| compound | space group | functional | result |
|---|---|---|---|
| Co2Zn2Ge | P-3m1 | LDA | volume of the conventional unit cell (Z = 1) 63.98 Å³ |
| LiGaS2 (lithium gallium sulfide) | Pna21 | r²SCAN+D4 | volume of the conventional unit cell (Z = 4) 316.2 Å³ |
| SrLa2InN (strontium lanthanum indium nitride) | P4/mmm | PET-MAD-S 1.6 (machine-learned potential) | unit cell volume 135.8 Å³; number of formula units Z 1 |
| CsCrVO3F3 | Pnma | r²SCAN+U | volume of the conventional unit cell (36 atoms) 516.2 Å³; volume per atom 14.34 Å³ |
| Pr3Au6Sn5 | Pmmn | r2SCAN | unit-cell volume 652.1 Å³; number of atoms in the cell 28 |
| MgZnAs2 (magnesium zinc arsenide) | Pca21 | r²SCAN+rVV10 | unit cell volume 330.6 Å³; number of formula units Z 4 |
| BeCd2Se3 | Cc | PET-OMat-S (machine-learned potential) | volume of the unit cell 597.6 Å³; number of formula units Z 4 |
| Hg6S2Se3Te | P3m1 | r²SCAN+rVV10 | conventional cell volume 345.1 Å³; number of formula units Z 1 |
| Mo2InGaO8 (molybdenum indium gallium oxide) | Imm2 | PET-OMat-S (machine-learned potential) | volume of the unit cell (24 atoms) 281.3 Å³ |
| HgZn7S6Te2 | P3m1 | r2SCAN | conventional cell volume 359.7 Å³; number of formula units Z 1 |
| In3GaGe4O14 | R-3m | r2SCAN | unit cell volume (hexagonal axes, 66 atoms) 680.3 Å³ |
| B2 VRu | Pm-3m | PBE | cell volume 27.23 Å³; number of atoms in the cell 2 |
| CsSb2S4 | P-1 | r²SCAN+rVV10 | volume of the conventional unit cell (Z = 2) 394.0 Å³; volume per atom 28.14 Å³ |
| EuBi2O4I | P4/mmm | MACE-MPA-0 (machine-learned potential) | unit cell volume 155.6 Å³; number of atoms in the cell 8 |
| Zn2TaNb3Ge4Sb2 | I4mm | WC | conventional cell volume 437.3 Å³; number of formula units Z 2 |
| Rb2Fe3IrAs4 (rubidium iron iridium arsenide) | C222 | PET-OMat-S (machine-learned potential) | volume of the conventional unit cell (Z = 2) 432.5 Å³ |
| FeS | P2/c | r2SCAN | unit cell volume 157.9 Å³; number of atoms in the cell 8 |
| Sr3PtTe4 (strontium platinum telluride) | Pmn21 | r2SCAN | unit-cell volume 1620 Å³; number of formula units Z 6; volume per atom 33.75 Å³ |
| YSb3Se6 | R3m | r²SCAN+D4 | unit cell volume (hexagonal axes, Z = 3) 829.5 Å³ |
| antifluorite K2Se | - | HSE06 | unit cell volume 456.0 Å³; number of atoms in the cell 12 |
| HgHf(PO4)2 | C2/m | HSE06 | cell volume (24 atoms) 375.8 Å³ |
| Nowotny–Juza LiMgAs | - | MS2 | conventional cell volume 233.5 Å³; number of atoms in the cell 12 |
| C10H13ClN4O | Cc | r²SCAN+rVV10 | cell volume 1036 Å³; number of formula units Z 4 |
| Ta6O (tantalum oxide) | C2/m | SevenNet-l3i5 (machine-learned potential) | unit cell volume (Z = 4) 462.9 Å³ |
| SrOsO3 (strontium osmium oxide) | Pm-3m | r2SCAN | unit-cell volume 62.10 Å³; number of atoms in the cell 5 |
| VMnNi2Sb2 | I-42d | r²SCAN+rVV10 | conventional cell volume 402.0 Å³; number of atoms in the cell 24 |
| ceria (CeO2) | Fm-3m | PET-OMATPES (a learned potential that was trained on r²SCAN), at its own relaxed structure and not DFT's | conventional cell volume (Z = 4) 160.6 Å³ |
| ZnGaSe2 (zinc gallium selenide) | Pm | r²SCAN+rVV10 | unit cell volume (Z = 2) 199.5 Å³; volume per atom 24.94 Å³ |
| SnPtS4 (tin platinum sulfide) | Imma | PBEsol | cell volume (24 atoms) 524.8 Å³ |
| ordered Sn0.5Ge0.25Si0.25 | P3m1 | PBEsol | unit cell volume (8 atoms) 221.0 Å³ |
| Hf-Ni-Cu compound HfNi2Cu | I-4m2 | PBEsol | unit-cell volume 102.7 Å³; number of formula units Z 2; volume per atom 12.84 Å³ |
| Pt-Co-Pd compound PtCo4Pd | P2/m | PBEsol | unit cell volume 72.98 Å³; number of atoms in the cell 6 |